DFT-r2SCAN predicts that Cu$_4$MnSc$_5$ (No. 123) has a formation energy of -0.22 eV per atom.
r2SCAN+rVV10 gives wurtzite CdSe (P63mc) a magnetic moment of 0.00 μB per atom.